Calculated properties

AlBiSr<sub>2</sub>O<sub>6</sub> (I4/m, No. 87) was studied in r2SCAN, where its electron DOS mass m<sub>de</sub> equals 0.39 m0, its effective conduction band density of states (300 K) equals 6.1e+18 cm^-3, its CB1–CB2 separation equals 4.64 eV, its effective hole mass equals 1.8 m0, its density of states effective mass of holes equals 7.6 m0 and its effective density of states at the valence band edge at room temperature equals 5.3e+20 cm^-3.
OsNa<sub>3</sub>O<sub>4</sub> (P2/c, No. 13) was studied in r2SCAN, where its electron DOS mass m<sub>de</sub> equals 13 m0, its effective conduction band density of states (300 K) equals 1.1e+21 cm^-3, its energy separation to the next conduction band of the same spin equals 0.00 eV, its effective hole mass equals 7.1 m0, its density of states effective mass of holes equals 16 m0 and its effective density of states at the valence band edge at room temperature equals 1.6e+21 cm^-3.
SnCaBa (Pnma, No. 62) was studied in r2SCAN, where its electron DOS mass m<sub>de</sub> equals 0.39 m0, its effective conduction band density of states (300 K) equals 6e+18 cm^-3, its CB1–CB2 separation equals 0.50 eV, its effective hole mass equals 0.88 m0, its density of states effective mass of holes equals 2.3 m0 and its effective density of states at the valence band edge at room temperature equals 8.6e+19 cm^-3.
CoP<sub>3</sub>O<sub>9</sub> (P-1, No. 2) was studied in r²SCAN+U, where its electron DOS mass m<sub>de</sub> equals 22 m0, its effective conduction band density of states (300 K) equals 2.6e+21 cm^-3, its energy separation to the next conduction band of the same spin equals 0.00 eV, its effective hole mass equals 10 m0, its density of states effective mass of holes equals 7.5 m0 and its effective density of states at the valence band edge at room temperature equals 5.2e+20 cm^-3.
Within r2SCAN, TiAg<sub>2</sub>CaF<sub>8</sub> (P2/m, No. 10) is found to have an electron DOS mass m<sub>de</sub> of 17 m0, an effective conduction band density of states (300 K) of 1.7e+21 cm^-3, a CB1–CB2 separation of 0.11 eV, an effective hole mass of 8.3 m0, a density of states effective mass of holes of 11 m0 and an effective density of states at the valence band edge at room temperature of 9.3e+20 cm^-3.
Sr<sub>2</sub>CuSe<sub>3</sub>O<sub>9</sub> (P-1, No. 2) was studied in r2SCAN, where its electron DOS mass m<sub>de</sub> equals 21 m0, its effective conduction band density of states (300 K) equals 2.5e+21 cm^-3, its energy separation to the next conduction band of the same spin equals 0.00 eV, its effective hole mass equals 32 m0, its density of states effective mass of holes equals 9.8 m0 and its effective density of states at the valence band edge at room temperature equals 7.7e+20 cm^-3.
Hg<sub>2</sub>RaF<sub>8</sub> (I422, No. 97) was studied in r2SCAN, where its electron DOS mass m<sub>de</sub> equals 36 m0, its effective conduction band density of states (300 K) equals 5.3e+21 cm^-3, its energy separation to the next conduction band of the same spin equals 0.00 eV, its density of states effective mass of holes equals 23 m0, its effective density of states at the valence band edge at room temperature equals 2.8e+21 cm^-3 and its splitting between the top valence band and the next same-spin band equals 0.00 eV.
Within r²SCAN+rVV10, TlErMgBr6 (P-31c) is found to have an electron DOS mass m<sub>de</sub> of 0.94 m0, an effective conduction band density of states (300 K) of 2.3e+19 cm^-3, a CB1–CB2 separation of 0.07 eV, an effective hole mass of 0.87 m0, a density of states effective mass of holes of 0.85 m0 and an effective density of states at the valence band edge at room temperature of 2e+19 cm^-3.
Within r2SCAN, Ca5SeS4 (C2/m) is found to have an electron DOS mass m<sub>de</sub> of 1.1 m0, an effective conduction band density of states (300 K) of 2.8e+19 cm^-3, a CB1–CB2 separation of 1.17 eV, an effective hole mass of 0.80 m0, a density of states effective mass of holes of 0.88 m0 and an effective density of states at the valence band edge at room temperature of 2.1e+19 cm^-3.
Within r²SCAN+rVV10, MgCu<sub>2</sub>K<sub>2</sub>Cl<sub>6</sub> (C2/m, No. 12) is found to have an electron DOS mass m<sub>de</sub> of 0.53 m0, an effective conduction band density of states (300 K) of 9.6e+18 cm^-3, a CB1–CB2 separation of 1.38 eV, an effective hole mass of 3.2 m0, a density of states effective mass of holes of 5.3 m0 and an effective density of states at the valence band edge at room temperature of 3e+20 cm^-3.
BaW2O6(TeO3) (Pnma) was studied in r2SCAN, where its electron DOS mass m<sub>de</sub> equals 12 m0, its effective conduction band density of states (300 K) equals 1e+21 cm^-3, its CB1–CB2 separation equals 0.00 eV, its effective hole mass equals 6.2 m0, its density of states effective mass of holes equals 7.3 m0 and its effective density of states at the valence band edge at room temperature equals 5e+20 cm^-3.
Within r2SCAN, scheelite-type calcium selenate is found to have an electron DOS mass m<sub>de</sub> of 0.56 m0, an effective conduction band density of states (300 K) of 1.1e+19 cm^-3, a CB1–CB2 separation of 1.62 eV, an effective hole mass of 7.6 m0, a density of states effective mass of holes of 18 m0 and an effective density of states at the valence band edge at room temperature of 1.9e+21 cm^-3.
Within r2SCAN, GdSeO<sub>3</sub>Cl (Pnma, No. 62) is found to have an electron DOS mass m<sub>de</sub> of 40 m0, an effective conduction band density of states (300 K) of 6.4e+21 cm^-3, an energy separation to the next conduction band of the same spin of 0.00 eV, an effective hole mass of 5.0 m0, a density of states effective mass of holes of 5.7 m0 and an effective density of states at the valence band edge at room temperature of 3.4e+20 cm^-3.
Within r²SCAN+rVV10, SbBO<sub>3</sub> (C2/c, No. 15) is found to have an electron DOS mass m<sub>de</sub> of 5.8 m0, an effective conduction band density of states (300 K) of 3.5e+20 cm^-3, a CB1–CB2 separation of 0.10 eV, an effective hole mass of 4.6 m0, a density of states effective mass of holes of 13 m0 and an effective density of states at the valence band edge at room temperature of 1.2e+21 cm^-3.
Within r²SCAN+U+rVV10, MnHgTl<sub>2</sub>Br<sub>6</sub> (P-1, No. 2) is found to have an electron DOS mass m<sub>de</sub> of 0.74 m0, an effective conduction band density of states (300 K) of 1.6e+19 cm^-3, an energy separation to the next conduction band of the same spin of 0.63 eV, an effective hole mass of 0.74 m0, a density of states effective mass of holes of 1.6 m0 and an effective density of states at the valence band edge at room temperature of 5e+19 cm^-3.
Within r2SCAN, ScBaNaF<sub>6</sub> (P-31c, No. 163) is found to have an electron DOS mass m<sub>de</sub> of 3.2 m0, an effective conduction band density of states (300 K) of 1.4e+20 cm^-3, a CB1–CB2 separation of 0.05 eV, an effective hole mass of 14 m0, a density of states effective mass of holes of 25 m0 and an effective density of states at the valence band edge at room temperature of 3.1e+21 cm^-3.
Re<sub>2</sub>MgBa<sub>3</sub>N<sub>6</sub> (P-3m1, No. 164) was studied in r2SCAN, where its electron DOS mass m<sub>de</sub> equals 1.4 m0, its effective conduction band density of states (300 K) equals 4.3e+19 cm^-3, its CB1–CB2 separation equals 0.00 eV, its effective hole mass equals 1.5 m0, its density of states effective mass of holes equals 2.7 m0 and its effective density of states at the valence band edge at room temperature equals 1.1e+20 cm^-3.
Within r²SCAN+U, PtMnLi<sub>4</sub>O<sub>6</sub> (C2, No. 5) is found to have an electron DOS mass m<sub>de</sub> of 1.9 m0, an effective conduction band density of states (300 K) of 6.4e+19 cm^-3, an energy separation to the next conduction band of the same spin of 0.22 eV, an exchange splitting between the conduction band minima of the two spin channels of 0.77 eV, an effective hole mass of 3.3 m0 and a density of states effective mass of holes of 2.6 m0.
GdCsSiS<sub>4</sub> (P2<sub>1</sub>2<sub>1</sub>2<sub>1</sub>, No. 19) was studied in r²SCAN+rVV10, where its electron DOS mass m<sub>de</sub> equals 39 m0, its effective conduction band density of states (300 K) equals 6.1e+21 cm^-3, its energy separation to the next conduction band of the same spin equals 0.00 eV, its effective hole mass equals 2.2 m0, its density of states effective mass of holes equals 4.7 m0 and its effective density of states at the valence band edge at room temperature equals 2.5e+20 cm^-3.
Within r2SCAN, trigonal chromium(III) sulfide is found to have an electron DOS mass m<sub>de</sub> of 0.91 m0, an effective conduction band density of states (300 K) of 2.2e+19 cm^-3, an energy separation to the next conduction band of the same spin of 0.00 eV, an exchange splitting between the conduction band minima of the two spin channels of 0.50 eV, an effective hole mass of 1.6 m0 and a density of states effective mass of holes of 4.2 m0.
Within r²SCAN+U, Mn<sub>3</sub>Cr<sub>4</sub>CmO<sub>12</sub> (Im-3, No. 204) is found to have an electron DOS mass m<sub>de</sub> of 8.8 m0, an effective conduction band density of states (300 K) of 6.6e+20 cm^-3, an energy separation to the next conduction band of the same spin of 0.00 eV, an exchange splitting between the conduction band minima of the two spin channels of 0.91 eV, an effective hole mass of 5.5 m0 and a density of states effective mass of holes of 3.1 m0.
Within r²SCAN+rVV10, HfRa<sub>2</sub>Se<sub>4</sub> (I4/mmm, No. 139) is found to have an electron DOS mass m<sub>de</sub> of 0.85 m0, an effective conduction band density of states (300 K) of 2e+19 cm^-3, a CB1–CB2 separation of 0.87 eV, an effective hole mass of 0.85 m0, a density of states effective mass of holes of 2.8 m0 and an effective density of states at the valence band edge at room temperature of 1.2e+20 cm^-3.
AlAsTe (P2<sub>1</sub>3, No. 198) was studied in r2SCAN, where its electron DOS mass m<sub>de</sub> equals 0.81 m0, its effective conduction band density of states (300 K) equals 1.8e+19 cm^-3, its CB1–CB2 separation equals 0.00 eV, its effective hole mass equals 0.34 m0, its density of states effective mass of holes equals 2.0 m0 and its effective density of states at the valence band edge at room temperature equals 6.9e+19 cm^-3.
V<sub>2</sub>Cu<sub>2</sub>BaO<sub>8</sub> (I-42d, No. 122) was studied in r2SCAN, where its electron DOS mass m<sub>de</sub> equals 16 m0, its effective conduction band density of states (300 K) equals 1.7e+21 cm^-3, its energy separation to the next conduction band of the same spin equals 0.00 eV, its effective hole mass equals 19 m0, its density of states effective mass of holes equals 13 m0 and its effective density of states at the valence band edge at room temperature equals 1.2e+21 cm^-3.